Simulation summary

When alpha-cristobalite SiO2 in P41212 is calculated with MACE-MPA-0 (machine-learned potential), the cell volume V is 186.1 Å³, the number of formula units Z is 4 and the volume per atom is 15.51 Å³. We ran mBEEF on Sn5Si2C in P3m1, no. 156 and found that its unit cell volume (Z = 1) is 209.3 Å³ and its volume per atom is 26.16 Å³. When Fe4Se3Br2 in P4, no. 75 is calculated with r2SCAN+rVV10, the cell volume is 422.1 Å³ and the number of atoms in the cell is 18. When PbZn3TeSSe2 in Cm is calculated with MACE-MPA-0 (machine-learned potential), the cell volume V (16 atoms) is 430.7 Å³. We ran DFT (r2SCAN) on Tl3La4Li in Im-3m, no. 229 and found that its cell volume (16 atoms) is 496.5 Å³. We ran TM on AgNaSe in Cmme, no. 67 (remark: doubtful: it relaxed to a cell whose proportions differ from the given one's by over 8%) and found that its conventional cell volume is 314.9 Å³, its number of atoms in the cell is 12 and its volume per atom is 26.24 Å³. When MgSr2Ba in Fm-3m, no. 225 is calculated with PET-OMat-S (machine-learned potential), the volume of the conventional unit cell is 703.2 Å³ and the number of atoms in the cell is 16. When L12 Ir3Ta in Pm-3m, no. 221 is calculated with PET-OMat-S (machine-learned potential), the unit cell volume (4 atoms) is 60.43 Å³. When SnCoSi in P21/m, no. 11 is calculated with hybrid DFT (HSE06), the unit cell volume (Z = 2) is 91.89 Å³ and the volume per atom is 15.31 Å³. When Cr10FeCo in I4/mmm is calculated with DFT-PBEsol, the unit cell volume is 265.9 Å³ and the number of formula units Z is 2. When In2S in P-3m1, no. 164 is calculated with DFT (r2SCAN), the volume of the conventional unit cell is 76.42 Å³, the number of formula units Z is 1 and the volume per atom is 25.47 Å³. When Ni2Ti3Si4 in C2/m, no. 12 is calculated with DFT (r2SCAN), the unit cell volume (18 atoms) is 243.6 Å³. When Ga2SbP3 in I-4m2 is calculated with DFT-PBEsol, the conventional cell volume is 275.4 Å³, the number of atoms in the cell is 12 and the volume per atom is 22.95 Å³. When Mo3Zr2Si4 in P21/c, no. 14 is calculated with DFT-PBEsol, the volume of the conventional unit cell (18 atoms) is 276.7 Å³. When LiSi in I41/a, no. 88 is calculated with DFT-PBEsol, the unit cell volume (32 atoms) is 490.2 Å³. We ran DFT-PBEsol on Pt3Co4 in I4/mmm, no. 139 and found that its volume of the unit cell (Z = 2) is 176.0 Å³. When Hf2ZrC2N in P3m1 is calculated with AM05, the unit-cell volume (Z = 1) is 72.72 Å³ and the volume per atom is 12.12 Å³. We ran DFT-PBEsol on Ru6Nb4Ta3 in R-3m, no. 166 and found that its cell volume V (hexagonal axes, 39 atoms) is 618.6 Å³. When InPtGd in Pnma, no. 62 is calculated with DFT (r2SCAN), the unit cell volume is 265.9 Å³ and the number of formula units Z is 4. We ran PBEsol+D3(BJ) on SrBiO3 in R3 and found that its volume of the unit cell (hexagonal axes, Z = 6) is 488.1 Å³. When OsSn8Ga7F40 in P-1, no. 2 is calculated with DFT (r2SCAN), the volume of the unit cell is 783.4 Å³, the number of formula units Z is 1 and the volume per atom is 13.99 Å³. We ran TPSS on CaSrBa2Te4 in P2/m, no. 10 and found that its unit-cell volume (8 atoms) is 315.9 Å³. We ran PET-MAD-S 1.6 (machine-learned potential) on C11b AlCr2 in I4/mmm, no. 139 and found that its volume of the unit cell is 74.16 Å³, its number of atoms in the cell is 6 and its volume per atom is 12.36 Å³. When La3Au2N in C2/c is calculated with DFT (r2SCAN), the volume of the conventional unit cell is 627.1 Å³ and the number of formula units Z is 4.